Calculated properties

According to DFT (r2SCAN), Pt3PdGe2Si2 in No. 6 ((010)-plane biaxial strain: -0.75%) has a longest distance from Pt to its first shell of neighbours of 3.094 Å and a strain normal to the (010) plane of 0.837 %.
At the DFT (PBEsol) level, AuCd-type MoPt ((010)-plane biaxial strain: +1.5%) shows a longest distance from Pt to its first shell of neighbours of 2.835 Å and a strain normal to the (010) plane of -0.794 %.